First-principles data

At the DFT (r2SCAN) level, orthorhombic CsPbPO4 in Pnma (T/K = 300) shows a frequency below which heat is carried in 100 nm grains (50%) of 34 cm-1 and a frequency below which heat is carried in 100 nm grains (90%) of 237 cm-1.
According to hybrid DFT (HSE06), cubic NiSeTe in P2_13 (7.5 GPa) has a computed band gap of 0.00 eV.
At the DFT (r2SCAN) level, orthorhombic Sc2GaP in Cmcm shows a mean interband ε2 from 800 to 2500 nm of 10.
At the DFT (r2SCAN) level, monoclinic ScGaO3 in C2/c shows an electron mass (normal to the bc plane) of 0.46 m_e, an electron mass (along b) of 0.52 m_e and an electron mass (along c) of 0.77 m_e.
At the r2SCAN, against HSE06's band edges level, Mg on Sc's site in ScRhO3 in Ibca shows a defect's acceptor level, above the valence-band top of 0.44 eV and a defect's deepest level, from the nearer band edge of 0.44 eV.
According to HSE06 with spin–orbit coupling, Al0.3125Ga0.6875As0.9375P0.0625/GaAs, strained to GaAs (001) has an electron barrier from the first layer into the second of -0.264 eV, a hole barrier from the first layer into the second of -0.204 eV, a computed first layer's gap of 1.772 eV and a computed second layer's gap of 1.304 eV.
At the r2SCAN+rVV10 level, trigonal ZnNi2Br6 in P-31m (cell parameters taken from CdNi2Br6) (remark: doubtful) shows a hole mass (harmonic mean over directions) of 1.108 m_e.
According to r2SCAN+rVV10, hexagonal ordered SrTe0.5S0.5 in P6_3/mmc has a mean Bader basin volume (Sr) of 19.9 Å³, a mean Bader basin volume (Te) of 50.1 Å³ and a mean Bader basin volume (S) of 38.2 Å³.
According to Boltzmann equation in r2SCAN, Ag2GeO3 in P212121 has a share of the lattice thermal conductivity that is tunnelling between modes at 300 K by the Boltzmann equation in r2SCAN of 27.75 %, a ratio of the best direction's lattice thermal conductivity to the worst's at 300 K by the Boltzmann equation in r2SCAN of 1.37, a lattice thermal conductivity in its worst direction at 300 K by the Boltzmann equation in r2SCAN of 1.15 W/(m K), a mean width of the phonons, as a share of their frequency, at 300 K by the Boltzmann equation in r2SCAN of 4.16 % and a mean lattice thermal conductivity at 300 K by the Boltzmann equation in r2SCAN of 1.37 W/(m K).
According to r2SCAN+rVV10, trigonal RbFeO6Cl in P312 has a hole mass (harmonic mean over directions) of 2.179 m_e and a largest spin moment on one atom of 1.677 μB.
According to DFT-PBEsol, trigonal ordered In0.5Al0.5N in P3m1 (remark: without LO-TO splitting) has a highest zone-center phonon frequency of 707 cm⁻¹.
According to DFT-PBEsol, orthorhombic Bi2WO6 in Aea2 (-0.75% uniaxial strain parallel to [010]) has an energy relative to the unstrained cell of 0.206 meV/atom and a uniaxial stress, positive in tension of -0.641 GPa.
At the r2SCAN+rVV10 level, Ag2FeSnSe4 in Pmn21 (at 300 K) shows a frequency below which heat is carried in 100 nm grains (50%) of 34 cm-1 and a frequency below which heat is carried in 100 nm grains (90%) of 83 cm-1.
At the PET-MAD-S 1.6 (machine-learned potential) level, shirokshinite (K0.5Na0.5MgSi2O5F) (uniaxially strained by -4.5% along [100], zero transverse strain) shows an energy relative to the unstrained cell of 17.80 meV/atom and a uniaxial stress, positive in tension of -10.41 GPa.
At the r2SCAN with spin–orbit coupling level, orthorhombic FeNi2P in Pnma shows an orbital moments (spins along c, Ni) of 0.006 μB.
At the r2SCAN+rVV10 shifted to the HSE06 gap level, triclinic C28H20Br2HgN8O2 in P-1 shows a refractive index at 589 nm (at 30° from a) of 1.67, a refractive index at 589 nm (at 31° from b) of 2.08 and a refractive index at 589 nm (at 31° from c) of 2.44.
According to DFT (r2SCAN), BaLa3Mg4 in Pmmm has a states at the Fermi level per eV per atom of its element (Ba 5d) of 1.31, a states at the Fermi level per eV per atom of its element (La 5d) of 1.52 and a states at the Fermi level per eV per atom of its element (La 4f) of 0.12.
At the DFT (r2SCAN) level, NiAs-type PdTe (-1.5% uniaxial strain parallel to [0001]) shows a lowest optical phonon at the zone centre (negative if imaginary) of 68.30 cm⁻¹.
At the r2SCAN+U level, monoclinic Sr2MnSn2O8 in C2/m shows a volume of 14.0 Å³ per atom.
At the DFT (r2SCAN) level, monoclinic Y3Rh2Sn4 in C2/m shows an interband ε2 (3 eV) of 13 and an interband ε2 (5 eV) of 9.6.
At the r2SCAN shifted to the HSE06 gap level, trigonal Rb3BiPa2O9 in P-3m1 shows a refractive index at 589 nm (across c) of 2.18 and a refractive index at 589 nm (along c) of 2.17.
At the r2SCAN with HSE06 band edges level, Ge substituting for As in loellingite FeAs2 (growth conditions giving the lowest defect formation energy) shows a formation energy with Fermi level in mid gap of 0.67 eV.
According to DFT (r2SCAN), Gd2ReB6 in Pbam has a mean Bader charge (Gd) of 1.57 e, a mean Bader charge (Re) of 0.25 e and a mean Bader charge (B) of -0.56 e.
At the DD-RSH-CAM level, P on Si's site in chalcopyrite BeSiN2 in I-42d shows a transition level above valence band (+1/0) of 5.74 eV and a transition level below conduction band (+1/0) of 0.07 eV.
At the DFT (r2SCAN) level, Y2Pt3AgGe4 in P-4m2 shows a shear modulus of 32.6 GPa, a Young's modulus of 90.4 GPa, a Poisson ratio of 0.39, a density of 10.3 g/cm³, a hydrostatic bulk modulus of 133 GPa and a universal anisotropy index of 0.57.
According to DFT (r2SCAN), BaCaPtGa in Amm2 has a shear modulus of 15.5 GPa, a Young's modulus of 39.0 GPa, a Poisson ratio of 0.26, a density of 6.09 g/cm³, a hydrostatic bulk modulus of 25.8 GPa and a universal anisotropy index of 0.59.
According to r2SCAN with spin–orbit coupling, orthorhombic BaNi2P4 (remark: The undoped crystal's own electrons and holes change the coefficient by 10 μV/K or more up to 10²¹ per cm³ at 300 K, up to 10²¹ at 600 K and up to 10²¹ at 900 K, and the second set's often at heavier doping and lower temperature too. Those values hang on the overlap, and on giving electrons and holes the same relaxation time. r2SCAN can close a real gap. HSE06 gives these bands no gap) has a undoped Seebeck coefficient (300 K) of 6 μV/K, a undoped Seebeck coefficient (600 K) of 12 μV/K and a undoped Seebeck coefficient (900 K) of 16 μV/K.
At the DFT (r2SCAN) level, a ScRh/α-Ga2O3(0001) Schottky contact shows an interface energy of -2.00 J/m².
According to DFT (r2SCAN), tetragonal Ti3Ag4 in I4/mmm has a volume of 16.9 Å³ per atom.
According to r2SCAN+U, monoclinic TaWO5 in P2_1/m has a density of 7.69 g/cm³ and an energy above competing phases of 49 meV/atom.
At the DFT (r2SCAN) level, K2HfBr6 in C2/m (remark: doubtful) shows a hole mass (harmonic mean over directions) of 1.513 m_e.
At the hybrid DFT (HSE06) level, Bi4V2O11 in P-1 shows a computed least direct gap of 3.30 eV, a computed band gap with spin-orbit coupling of 3.17 eV and a computed least direct gap with spin-orbit coupling of 3.17 eV.